Computed values

crystal  symmetry  case  theory  result
Ru2WZn  #225  at 10 GPa  PET-MAD-S 1.6 (machine-learned potential)  lowest optical phonon at the zone centre (negative if imaginary) 158.5 cm⁻¹
Al6Cu2Pt3Rh  #107  -  PET-OMat-S (machine-learned potential)  lowest optical phonon at the zone centre (negative if imaginary) 39.73 cm⁻¹
Si3Ge7  R3m  +2% biaxial strain in the (0001) plane  PET-OMat-S (machine-learned potential)  lowest optical phonon at the zone centre (negative if imaginary) 48.32 cm⁻¹
AuLaPdZn  #160  -  r²SCAN  lowest optical phonon at the zone centre (negative if imaginary) 79.35 cm⁻¹
In3Ga4NAs6  Cm  -  r²SCAN  lowest optical phonon at the zone centre (negative if imaginary) 48.84 cm⁻¹
Ir2VZn  #123  -1% biaxial strain in the (001) plane  GGA-PBEsol  lowest optical phonon at the zone centre (negative if imaginary) 88.22 cm⁻¹
CdMg2O4Zn  #156  -1.2% biaxial strain in the (0001) plane  GGA-PBEsol  lowest optical phonon at the zone centre (negative if imaginary) 48.34 cm⁻¹
KNaCu2Se2  P-3m1  -  PET-OMAD-S+D3(BJ) (machine-learned potential)  lowest optical phonon at the zone centre (negative if imaginary) 61.01 cm⁻¹
Ge3S5Se  #8  -  HSE06+D3(BJ)  lowest optical phonon at the zone centre (negative if imaginary) 74.83 cm⁻¹
BaS4SrZr  #107  -  SevenNet-l3i5 (machine-learned potential)  lowest optical phonon at the zone centre (negative if imaginary) -47.69 cm⁻¹
GeInTe2  #166  +0.5% uniaxial strain along [1-100]  PET-OMat-S (machine-learned potential)  lowest optical phonon at the zone centre (negative if imaginary) 47.99 cm⁻¹
Li6S2Se  I4/mmm  +1.5% biaxial strain in the (001) plane  r²SCAN  lowest optical phonon at the zone centre (negative if imaginary) 119.9 cm⁻¹; mean electronic relative permittivity 3.743; long-wavelength refractive index (mean over directions) 1.935; birefringence (extraordinary less ordinary index) -0.005
GaN2Sc  #156  -1.5% uniaxial strain along [1-100]  r²SCAN  lowest optical phonon at the zone centre (negative if imaginary) 145.0 cm⁻¹
Ba3CaTe4  #65  +2% biaxial strain in the (001) plane  GGA-PBEsol  lowest optical phonon at the zone centre (negative if imaginary) 41.69 cm⁻¹; mean electronic relative permittivity 6.367; long-wavelength refractive index (mean over directions) 2.523
Cs2I4Se  #139  +1.2% biaxial strain in the (001) plane  CHGNet 0.3.0+D3(BJ) (machine-learned potential)  lowest optical phonon at the zone centre (negative if imaginary) -29.67 cm⁻¹
PtCu3  Pm-3m  +1% uniaxial strain along [110]  MEAM (force field)  lowest optical phonon at the zone centre (negative if imaginary) 105.0 cm⁻¹
GaAlInB2N5  Cm  -1.6% biaxial strain in the (001) plane  r²SCAN  lowest optical phonon at the zone centre (negative if imaginary) 114.8 cm⁻¹; mean electronic relative permittivity 5.465; long-wavelength refractive index (mean over directions) 2.338
Y2ZrN3  P-3m1  -  GGA-PBEsol  lowest optical phonon at the zone centre (negative if imaginary) 134.2 cm⁻¹
Ga4P2AsSb  P-4m2  -  GFN1-xTB (tight binding)  lowest optical phonon at the zone centre (negative if imaginary) 40.29 cm⁻¹
Al5Bi2P3  #160  -  HSE  lowest optical phonon at the zone centre (negative if imaginary) 30.06 cm⁻¹
ZnMnO3  R-3  -  r²SCAN  lowest optical phonon at the zone centre (negative if imaginary) 140.3 cm⁻¹
Cl4HgTi2  #12  -  LDA  lowest optical phonon at the zone centre (negative if imaginary) 16.96 cm⁻¹
InAlBi2  I-42d  on the lattice of InGaBi2  PET-MAD-S 1.6 (machine-learned potential)  lowest optical phonon at the zone centre (negative if imaginary) 37.96 cm⁻¹
CaCuO2  #123  +2% uniaxial strain along [100], other dimensions held  SevenNet-0 (machine-learned potential)  lowest optical phonon at the zone centre (negative if imaginary) 112.9 cm⁻¹
CuPt2Y  #123  on the lattice of YPt2Pd  GGA-PBEsol  lowest optical phonon at the zone centre (negative if imaginary) 67.84 cm⁻¹; resistivity from phonons at 300 K (in the basal plane) 10.56 μΩ cm; resistivity from phonons at 300 K (along c) 8.112 μΩ cm; electron-phonon coupling constant λ 0.130; electrons' mean free path at 300 K 28.67 nm
α-As2Te3  -  -1.5% uniaxial strain along [001]  r2SCAN+D3(BJ)  lowest optical phonon at the zone centre (negative if imaginary) 40.33 cm⁻¹
Ca2CdSeO6  R-3  -  r2SCAN+D3(BJ)-ATM  lowest optical phonon at the zone centre (negative if imaginary) 126.5 cm⁻¹; mean electronic relative permittivity 4.081; long-wavelength refractive index (mean over directions) 2.020; birefringence (extraordinary less ordinary index) -0.028
Re3Si  Pm-3n  -  r²SCAN  lowest optical phonon at the zone centre (negative if imaginary) -65.02 cm⁻¹
CuLaSe3Sr  #11  -  r²SCAN  lowest optical phonon at the zone centre (negative if imaginary) 43.35 cm⁻¹; mean lattice thermal conductivity at 300 K 1.061 W/(m K); mean lattice thermal conductivity at 300 K with a single isotope of each element 1.066 W/(m K)
MoSe3TeZr  #156  +1% biaxial strain in the (0001) plane, other dimensions held  r2SCAN+rVV10  lowest optical phonon at the zone centre (negative if imaginary) 18.52 cm⁻¹
InSc2Te2Y  #99  -0.8% biaxial strain in the (001) plane  GGA-PBEsol  lowest optical phonon at the zone centre (negative if imaginary) 40.59 cm⁻¹
Ba3LaO4  C2/m  -3% biaxial strain in the (001) plane  r²SCAN  lowest optical phonon at the zone centre (negative if imaginary) 80.70 cm⁻¹